Simulation summary

| Crystal | Symmetry | Theory | Result |
|---|---|---|---|
| ordered BaSe0.75Te0.25 | I4/mmm | HSE06 | conventional cell volume 612.7 Å³; number of atoms in the cell 16; volume per atom 38.30 Å³ |
| delafossite copper(I) ferrite | - | PET-OMat-S (machine-learned potential) | conventional cell volume (hexagonal axes, Z = 3) 141.1 Å³ |